| crystal | space group | system | theory | remark | result | experiment |
|---|---|---|---|---|---|---|
| LaNbN₂ | Pnma | - | r²SCAN | - | free-carrier plasma frequency 3.04 eV; Fermi-surface rms average of vF 4.13 ×10⁵ m/s; ρ0 × λ 23.0 ×10⁻¹⁶ Ω m²; minimum plasma energy ħω_p 2.40 eV; ωp,max 3.57 eV; ρ0λ along the best axis 17.9 ×10⁻¹⁶ Ω m² | - |
| La₂FePd₃As₄ | P4̄m2 | - | r²SCAN | - | calculated band gap 0.00 eV | - |
| trigonal Sc₂C(011̄1) contact on tetragonal Sr₃SiO₅(101) | - | - | r²SCAN+rVV10 with HSE06 band edges | this method failed a lab check: a barrier's change between two metals on one substrate | Schottky barrier height for electrons 1.08 eV; Schottky barrier height for holes 4.53 eV | - |
| KAlF₄ | P2₁/m | - | r²SCAN | - | isochoric specific heat capacity (298 K) 0.848 J g⁻¹ K⁻¹ | - |
| rock-salt EuTe | - | - | RPBE | - | site-resolved spin magnetic moment of Eu 6.88 μ_B | ordered moment = 6.94 μB (NaCl type, for Eu, extrapolated to 0 K) |
| (001) Ga₄SnSb₂Se surface | I4̄2m | half a plane of Ga termination above SnSe, from the bulk band edges | HSE06 | - | CBM depth below vacuum 3.91 eV | - |
| Zr₆IrIn | R3̄ | - | r²SCAN | - | mean Bader basin volume V_Bader of Zr 18.7 Å^3; mean Bader basin volume V_Bader of Ir 31.1 Å^3; mean Bader basin volume V_Bader of In 28.2 Å^3 | - |
| TbBr3 | P63/mmc | - | r²SCAN+rVV10 | 4f levels left out | ΔE_hull 106 meV per atom; calculated density 4.40 g/cm3 | TbBr3 (FeCl3 type, R-3): density = 4.67 g/cm³ |
| bixbyite Lu₂O₃(110)/cubic AlAs(110) stack | - | - | r²SCAN+rVV10 with HSE06 band edges | - | VBO (Lu₂O₃ − AlAs) -2.36 eV; CBO (Lu₂O₃ − AlAs) 1.37 eV | - |
| FeCu12In3 | P4/mmm | +3% uniaxial strain along [100] | PBEsol | - | calculated band gap 0.00 eV | - |
| AuCl | I41/amd | -1.5% biaxial strain in the (001) plane | PBEsol | - | mean atomic volume 24.2 Å3/atom | - |
| AgPd4Sn | F-43m | on the lattice of AgCu4Sn | rMS-RPBEl | - | density of states within about 0.2 eV of the Fermi energy 0.515 states/eV per atom | - |
| Ag₃Al₅ | Fmm2 | - | PET-OMAD-S (machine-learned potential) | - | VRH shear modulus G 28.26 GPa; Hill-averaged Young's modulus 77.32 GPa; Poisson's ratio (Voigt–Reuss–Hill average) 0.368; vL (polycrystal) 4.790 km/s; shear sound speed (polycrystalline) 2.190 km/s; Debye temperature from elastic constants 290.7 K | - |
| Lu₂GeO₅ | P2₁/c | - | r²SCAN | - | highest polar LO phonon frequency 858 cm-1 | - |
| Ti₂NiPt₂CuAl₂ | P4̄m2 | - | r²SCAN | - | zz component of the Al electric-field-gradient tensor in its principal axis system 0.36 ×10²¹ V/m²; magnitude of the Al quadrupole coupling constant 1.27 MHz; Al NQR frequency ν_NQR (highest line) 0.380 MHz | - |
| Ti₃SnO₇ | P2₁/m | p-type carriers | HSE06 with spin–orbit coupling | - | maximum S²σ/τ at 300 K 14 ×10¹⁰ W/(m K² s); maximum S²σ/τ at 600 K 19 ×10¹⁰ W/(m K² s); maximum S²σ/τ at 900 K 20 ×10¹⁰ W/(m K² s) | - |